DFT results

D022 Al<sub>3</sub>Ta in I4/mmm, No. 139 was studied in PBEsol, where its unit-cell volume (Z = 2) equals 124.6 Å³.

Within SevenNet-l3i5 (machine-learned potential), cesium copper iridium chloride (Cs<sub>2</sub>CuIrCl<sub>6</sub>) in Fm-3m, No. 225 is found to have a conventional cell volume of 1017 Å³ and a number of formula units Z of 4.

Within SevenNet-0 (machine-learned potential), Mg2PbSiPAs3 in P1 is found to have a cell volume V (8 atoms) of 213.4 Å³.

Within GFN1-xTB (tight binding), SbB<sub>5</sub>N<sub>6</sub> in Amm2, No. 38 is found to have a unit cell volume (Z = 2) of 251.7 Å³ and a volume per atom of 10.49 Å³.

Within PET-OMat-S (machine-learned potential), Zn<sub>2</sub>SeTe in P1, No. 1 is found to have a unit cell volume of 212.5 Å³, a number of formula units Z of 2 and a volume per atom of 26.56 Å³.

Within PBEsol, strontium scandium hafnium oxide (SrSc<sub>2</sub>HfO<sub>6</sub>) in Pmc2<sub>1</sub>, No. 26 is found to have a cell volume V (20 atoms) of 239.5 Å³.

Within MS-B86bl, BaCaAg2Zn2 in P-3m1 is found to have a unit cell volume of 157.4 Å³, a number of formula units Z of 1 and a volume per atom of 26.23 Å³.

Zr3N2 in C2/m was studied in PET-MAD-S 1.6 (machine-learned potential), where its cell volume V equals 149.9 Å³ and its number of formula units Z equals 2.

Sc<sub>4</sub>AsS<sub>3</sub> in I4/mmm, No. 139 was studied in r2SCAN+rVV10, where its unit-cell volume (Z = 2) equals 292.0 Å³ and its volume per atom equals 18.25 Å³.

magnesium aluminum zirconium nitride (MgAl<sub>2</sub>ZrN<sub>4</sub>) in I-4, No. 82 was studied in r2SCAN, where its unit-cell volume (Z = 2) equals 194.7 Å³.

Within r2SCANh, CdMgSr<sub>4</sub>P<sub>2</sub>As<sub>2</sub> in Pm, No. 6 is found to have a cell volume V of 281.5 Å³ and a number of formula units Z of 1.

Within PBEsol, scandium indium nitride (Sc<sub>2</sub>InN<sub>3</sub>) in Immm, No. 71 is found to have a unit cell volume of 140.0 Å³, a number of formula units Z of 2 and a volume per atom of 11.67 Å³.

Pt in I4/mmm, No. 139 was studied in PBEsol, where its volume of the conventional unit cell (2 atoms) equals 30.41 Å³.

scandium zirconium telluride (ScZr<sub>4</sub>Te<sub>8</sub>) in R-3m, No. 166 was studied in r2SCAN+rVV10, where its conventional cell volume (hexagonal axes) equals 1140 Å³ and its number of formula units Z equals 3.

Within rev-vdW-DF2, AsSeCl in P2<sub>1</sub>/m, No. 11 is found to have a unit-cell volume of 149.4 Å³, a number of formula units Z of 2 and a volume per atom of 24.89 Å³.

silver gallium niobium sulfide (AgGaNb<sub>2</sub>S<sub>5</sub>) in P2<sub>1</sub>/m, No. 11 was studied in r2SCAN+rVV10, where its cell volume V equals 344.3 Å³ and its number of atoms in the cell equals 18.